Simulation summary

According to SOGGA11, TiAgPtAl (I-4m2) has a cell volume V of 128.4 Å³, a number of atoms in the cell of 8 and a volume per atom of 16.05 Å³.
At the DFT-PBEsol level, Au$_2$In$_3$CuNi$_6$ (Pmm2, orthorhombic) shows a cell volume V of 187.9 Å³, a number of atoms in the cell of 12 and a volume per atom of 15.66 Å³.
At the PET-OMat-S (machine-learned potential) level, AgBaSi$_6$ (P4/mmm, tetragonal) shows a cell volume V of 159.0 Å³ and a number of formula units Z of 1.
At the DFT-r2SCAN level, CuPd$_2$LiH (P4/mmm, tetragonal) shows a cell volume V (5 atoms) of 56.85 Å³ and a volume per atom of 11.37 Å³.
At the DFT-HSE06 level, K4ZnSb2 (R-3m, No. 166) shows a cell volume V (hexagonal axes) of 914.3 Å³ and a number of atoms in the cell of 21.
At the DFT-PBEsol level, AlFeNbMg (F-43m, cubic) shows a cell volume V (Z = 4) of 228.3 Å³ and a volume per atom of 14.27 Å³.
According to SevenNet-0 (machine-learned potential), Cu$_2$Ru$_2$YC (P4/mmm, tetragonal) has a cell volume V (Z = 1) of 88.33 Å³ and a volume per atom of 14.72 Å³.
At the DFT (LDA) level, Cu$_2$SbPS$_6$ (Cm, monoclinic) shows a cell volume V (Z = 2) of 390.3 Å³ and a volume per atom of 19.52 Å³.
At the DFT-r2SCAN level, Nb3TcH8 (Pm-3m) shows a cell volume V (Z = 1) of 90.24 Å³.
At the DFT-PBEsol level, Ru$_5$W (P-62m, hexagonal) shows a cell volume V of 82.20 Å³ and a number of formula units Z of 1.
At the DFT-r2SCAN level, CuRu$_2$Y$_4$ (R-3m, rhombohedral) shows a cell volume V (hexagonal axes, Z = 3) of 469.8 Å³ and a volume per atom of 22.37 Å³.
At the DFT-r2SCAN level, CoNi6Pt (P-6m2) shows a cell volume V of 90.16 Å³, a number of atoms in the cell of 8 and a volume per atom of 11.27 Å³.
At the DFT-PBEsol level, Rb3KO2 (P-4m2) shows a cell volume V (6 atoms) of 145.1 Å³.
According to GFN1-xTB (tight binding), 1T-ZrSe$_2$ (remark: doubtful: it relaxed to a cell whose proportions differ from the given one's by over 8%) has a cell volume V (3 atoms) of 73.29 Å³.
According to PET-OMat-S (machine-learned potential), CoIr$_7$Ti$_4$ (C2/m, monoclinic) has a cell volume V (24 atoms) of 373.3 Å³.
At the DFT-PBE level, Ga2Al2N3As (R3m) shows a cell volume V (hexagonal axes, Z = 3) of 324.0 Å³ and a volume per atom of 13.50 Å³.
According to DFT-r2SCAN, CaSn2P2 (R-3m) has a cell volume V (hexagonal axes) of 369.6 Å³ and a number of atoms in the cell of 15.
According to optB88-vdW, wurtzite CdTe (P63mc) has a cell volume V (Z = 2) of 144.6 Å³.
At the DFT-PBEsol level, La2TiNbGe2 (P-4m2) shows a cell volume V of 135.1 Å³, a number of atoms in the cell of 6 and a volume per atom of 22.52 Å³.
According to MACE-MPA-0 (machine-learned potential), B2AsSb (Aem2) has a cell volume V (32 atoms) of 512.0 Å³.
At the DFT-r2SCAN level, Zn$_2$NaCsP$_2$ (P-3m1, trigonal) shows a cell volume V of 143.0 Å³ and a number of formula units Z of 1.
According to r²SCAN+rVV10, Os$_2$BaF$_{12}$ (P-1, triclinic) has a cell volume V (Z = 1) of 205.3 Å³.
At the DFT-r2SCAN level, Mg$_4$Dy$_3$Li$_2$Ge$_5$ (R-3m, rhombohedral) shows a cell volume V (hexagonal axes) of 916.9 Å³ and a number of atoms in the cell of 42.
At the WC level, LiIn (Fd-3m) shows a cell volume V (Z = 8) of 318.6 Å³.
According to PET-OMat-S (machine-learned potential), CeCu2Ge2 (I4/mmm, No. 139) has a cell volume V of 176.1 Å³ and a number of atoms in the cell of 10.
At the rev-vdW-DF2 level, HfSnSe4 (P-3m1) shows a cell volume V of 154.2 Å³, a number of atoms in the cell of 6 and a volume per atom of 25.70 Å³.
According to DFT-HSE06, BiLi$_2$NaCl$_6$ (R3, rhombohedral) has a cell volume V (hexagonal axes, Z = 3) of 722.7 Å³.
According to r²SCAN+rVV10, Bi$_8$Ga$_{15}$NbP$_8$ (C2, monoclinic) has a cell volume V of 1614 Å³ and a number of atoms in the cell of 64.
At the DFT-PBEsol level, Co$_2$Al$_3$Ru (P3m1, trigonal) shows a cell volume V of 79.98 Å³, a number of atoms in the cell of 6 and a volume per atom of 13.33 Å³.
At the SevenNet-l3i5 (machine-learned potential) level, VNbCN (P3m1) shows a cell volume V of 40.72 Å³ and a number of atoms in the cell of 4.
At the DFT-PBE level, TaZrB$_2$ (P4/mmm, tetragonal) shows a cell volume V (4 atoms) of 52.81 Å³.
According to DFT-r2SCAN, RhNiScY (F-43m, cubic) has a cell volume V of 286.4 Å³ and a number of atoms in the cell of 16.